Computed values

Formula & Space group & Functional & Result \\
\hline
Sr2Ti2O5 & P4/mmm, No. 123 & r²SCAN & unit cell volume (9 atoms) 118.9 Å³ \\
Li6PbCd2O6 & R-3, No. 148 & r²SCAN & unit cell volume (hexagonal axes) 485.5 Å³; number of formula units Z 3; volume per atom 10.79 Å³ \\
Zr15Ru & Pm-3m, No. 221 & r²SCAN & volume of the unit cell 359.0 Å³; number of formula units Z 1 \\
YNp3Sb4 & Pm-3m, No. 221 & r²SCAN & unit-cell volume 253.0 Å³; number of formula units Z 1 \\
NaIn2Cl3 & I4/mmm, No. 139 & r2SCAN+rVV10 & unit cell volume (Z = 2) 338.6 Å³; volume per atom 28.22 Å³ \\
Ni2MnGa & Fm-3m, No. 225 & r2SCAN+D4 & unit-cell volume 189.9 Å³; number of formula units Z 4; volume per atom 11.87 Å³ \\
LaPaAl2 & Amm2 & r²SCAN & unit-cell volume (Z = 2) 213.4 Å³ \\
Ti3Pt & Pm-3n & r2SCAN-L & cell volume V (8 atoms) 127.7 Å³ \\
BaCaTe2 & P4/mmm, No. 123 & PBEsol+D3(BJ) & cell volume V 142.7 Å³; number of formula units Z 1 \\
La2Au & Immm, No. 71 & BEEF-vdW & unit-cell volume (Z = 2) 201.3 Å³; volume per atom 33.56 Å³ \\
TlI3 & Cmcm, No. 63 & r2SCAN+rVV10 & volume of the conventional unit cell (16 atoms) 679.8 Å³ \\
SrIn2Pb4 & P-1, No. 2 & r²SCAN & cell volume (Z = 1) 214.5 Å³; volume per atom 30.65 Å³ \\
BaMg3Se4 & P6_3/mmc, No. 194 & BEEF-vdW & unit-cell volume (Z = 2) 392.1 Å³ \\
BaSrF4 & P4/mmm & GGA-PBE & unit cell volume 111.8 Å³; number of formula units Z 1; volume per atom 18.63 Å³ \\
ErAu & Pm-3m & r²SCAN & unit cell volume (2 atoms) 44.24 Å³ \\
GeSnC & Fdd2 & r²SCAN & unit-cell volume (Z = 8) 443.5 Å³ \\
CuScPCl & R3m & PBE+D3(BJ) & volume of the unit cell (hexagonal axes, Z = 3) 253.0 Å³ \\
MgAg2Zn3 & P6/mmm, No. 191 & OFR2 & unit-cell volume 100.6 Å³; number of formula units Z 1; volume per atom 16.77 Å³ \\
Zr3CdC & Pm-3m, No. 221 & GGA-PBEsol & unit cell volume 92.55 Å³; number of atoms in the cell 5; volume per atom 18.51 Å³ \\
La3YSc4O12 & Pm & HSE & volume of the conventional unit cell 260.0 Å³; number of formula units Z 1; volume per atom 13.00 Å³ \\
ZrZn5Ga & P4/mmm, No. 123 & GGA-PBEsol & cell volume V 117.0 Å³; number of atoms in the cell 7 \\
LaZn2HgSi & I4mm, No. 107 & HSE & unit-cell volume (Z = 2) 205.5 Å³; volume per atom 20.55 Å³ \\
antifluorite Na2Te & - & PBEsol+D3(BJ) & unit-cell volume (Z = 4) 356.8 Å³; volume per atom 29.74 Å³ \\
BaSb2B2O7 & R32, No. 155 & GGA-PBEsol & unit cell volume (hexagonal axes, 36 atoms) 492.0 Å³ \\